Computed values

KNaTeBr₆ (space group P312)
functional: r²SCAN + SOC
valence-band spin-splitting energy: 42 meV
VB spin-splitting coefficient α: 0.18 eV Å
SOC-induced conduction-band spin splitting: 210 meV

CsNaPtBi₂ (space group Cmcm)
functional: r²SCAN + SOC
valence-band spin-splitting energy: 0.00 meV
VB spin-splitting coefficient α: 0.00 eV Å
SOC-induced conduction-band spin splitting: 0.00 meV
spin-splitting strength α in the conduction band: 0.00 eV Å

C₄HF₃N₂O (space group P2₁/c)
functional: r²SCAN + SOC
valence-band spin-splitting energy: 0.00 meV
VB spin-splitting coefficient α: 0.00 eV Å
SOC-induced conduction-band spin splitting: 0.00 meV
spin-splitting strength α in the conduction band: 0.00 eV Å

RbNa₂InBr₄ (space group P2/m)
functional: r²SCAN + SOC
valence-band spin-splitting energy: 0.00 meV
VB spin-splitting coefficient α: 0.00 eV Å
SOC-induced conduction-band spin splitting: 0.00 meV
spin-splitting strength α in the conduction band: 0.00 eV Å

LiF₃ (space group R3̄m)
functional: r²SCAN + SOC
valence-band spin-splitting energy: 0.00 meV
VB spin-splitting coefficient α: 0.00 eV Å
SOC-induced conduction-band spin splitting: 0.00 meV
spin-splitting strength α in the conduction band: 0.00 eV Å

C₁₃H₂₁ClO₄ (space group P1̄)
functional: r²SCAN + SOC
valence-band spin-splitting energy: 0.00 meV
VB spin-splitting coefficient α: 0.00 eV Å
SOC-induced conduction-band spin splitting: 0.00 meV
spin-splitting strength α in the conduction band: 0.00 eV Å

Tl₃SeI (space group P6₃/mmc)
functional: r²SCAN + SOC
valence-band spin-splitting energy: 0.00 meV
VB spin-splitting coefficient α: 0.00 eV Å
SOC-induced conduction-band spin splitting: 0.00 meV
spin-splitting strength α in the conduction band: 0.00 eV Å

Ag₁₀Si₃S₁₁ (space group P1̄)
functional: r²SCAN + SOC
valence-band spin-splitting energy: 0.00 meV
VB spin-splitting coefficient α: 0.00 eV Å
SOC-induced conduction-band spin splitting: 0.00 meV
spin-splitting strength α in the conduction band: 0.00 eV Å

C₂H₆ONCl (space group P2₁/m)
functional: r²SCAN + SOC
valence-band spin-splitting energy: 0.00 meV
VB spin-splitting coefficient α: 0.00 eV Å
SOC-induced conduction-band spin splitting: 0.00 meV
spin-splitting strength α in the conduction band: 0.00 eV Å

Mg₄Sb₂O₉ (space group P1̄)
functional: r²SCAN + SOC
valence-band spin-splitting energy: 0.00 meV
VB spin-splitting coefficient α: 0.00 eV Å
SOC-induced conduction-band spin splitting: 0.00 meV
spin-splitting strength α in the conduction band: 0.00 eV Å